Computed values

Calculations on orthorhombic SnGe$_3$SSe$_2$Te in Pmm2, orthorhombic with PET-OMat-S (machine-learned potential) yield a cell volume V (8 atoms) of 203.9 Å³. Calculations on tetragonal BiPd$_2$Sc$_2$ in P4/mbm, tetragonal with r²SCAN yield a cell volume V of 197.9 Å³, a number of formula units Z of 2 and a volume per atom of 19.79 Å³. With PBEsol, we obtain for monoclinic Cd$_2$Pb$_2$S$_3$Te in Pm, monoclinic a cell volume V of 234.2 Å³, a number of atoms in the cell of 8 and a volume per atom of 29.28 Å³. Calculations on rhombohedral SnSrNa$_2$Br$_6$ in R3, rhombohedral with PBEsol yield a cell volume V (hexagonal axes, 30 atoms) of 975.8 Å³ and a volume per atom of 32.53 Å³. With PET-OMat-S+D3(BJ) (machine-learned potential), we obtain for trigonal Ag$_2$Mg$_2$Sr$_3$As$_4$ in P$\bar{3}$m1, trigonal a cell volume V of 268.8 Å³, a number of atoms in the cell of 11 and a volume per atom of 24.44 Å³. Calculations on tetragonal PbMg$_2$SiP$_4$ in I$\bar{4}$, tetragonal with r²SCAN yield a cell volume V of 376.0 Å³, a number of atoms in the cell of 16 and a volume per atom of 23.50 Å³. Calculations on cubic Fe (elemental iron) in Fm$\bar{3}$m, cubic with PBEsol yield a cell volume V of 39.53 Å³, a number of atoms in the cell of 4 and a volume per atom of 9.883 Å³. Calculations on monoclinic Cd$_2$Ge$_2$As$_3$P in C2, monoclinic with r²SCAN yield a cell volume V of 393.0 Å³ and a number of atoms in the cell of 16. With MACE-MPA-0 (machine-learned potential), we obtain for monoclinic AlGaInSb$_3$ in Cm, monoclinic a cell volume V of 762.2 Å³, a number of atoms in the cell of 24 and a volume per atom of 31.76 Å³. Calculations on orthorhombic Ge (germanium) in Cmcm, orthorhombic with PET-OMAD-S (machine-learned potential) yield a cell volume V (24 atoms) of 593.4 Å³. With SevenNet-0 (machine-learned potential), we obtain for monoclinic PdNiCo$_8$Fe$_3$ in Cm, monoclinic a cell volume V of 295.1 Å³, a number of atoms in the cell of 26 and a volume per atom of 11.35 Å³. With PET-OMat-S (machine-learned potential), we obtain for trigonal NiRu in P3m1, trigonal a cell volume V (Z = 3) of 74.98 Å³. With r2SCAN+D4, we obtain for triclinic H$_3$F$_6$N in P1, triclinic a cell volume V (10 atoms) of 122.5 Å³. Calculations on AuSn3 in Pm-3m with PBE yield a cell volume V of 100.2 Å³, a number of formula units Z of 1 and a volume per atom of 25.05 Å³. Calculations on triclinic C$_{10}$H$_{10}$Au$_2$Cl$_2$N$_2$Se$_2$ in P$\bar{1}$, triclinic with rVV10 yield a cell volume V of 759.9 Å³ and a number of formula units Z of 2. Calculations on cubic SnAlPt in F$\bar{4}$3m, cubic with PBEsol yield a cell volume V (12 atoms) of 233.1 Å³ and a volume per atom of 19.43 Å³. With PBEsol, we obtain for rhombohedral Ru$_3$V$_2$Ge$_2$ in R3m, rhombohedral a cell volume V (hexagonal axes) of 299.5 Å³ and a number of atoms in the cell of 21. Calculations on trigonal Mo$_4$HfSe$_9$Te in P3m1, trigonal with r2SCAN+rVV10 yield a cell volume V (15 atoms) of 324.8 Å³. Calculations on cubic SrBa$_3$ in Fm$\bar{3}$m, cubic with r²SCAN yield a cell volume V (16 atoms) of 1003 Å³. Calculations on Cs3Co2O5 in P1 with r2SCAN+U yield a cell volume V of 199.4 Å³, a number of formula units Z of 1 and a volume per atom of 19.94 Å³. With r²SCAN, we obtain for orthorhombic Rh$_3$Li in Imm2, orthorhombic a cell volume V (8 atoms) of 105.8 Å³. Calculations on cubic SnCa$_6$S$_8$ in Fm$\bar{3}$m, cubic with MS-B86bl yield a cell volume V (60 atoms) of 1515 Å³. With PBEsol, we obtain for rhombohedral Cs$_{2}$LiScCl$_{6}$ in No. 166 a cell volume V (hexagonal axes, Z = 6) of 1600 Å³. With HSE06, we obtain for MnGe in P213 (remark: doubtful) a cell volume V of 133.7 Å³, a number of atoms in the cell of 8 and a volume per atom of 16.72 Å³.